First-principles data

formula, space group, theory, volume of the unit cell (hexagonal axes) [Å³], number of atoms in the cell, volume per atom [Å³]
rhombohedral Ac₆RbP₅Te₂, "R3̄m, rhombohedral", hybrid DFT (HSE06), 1433, 42, 34.12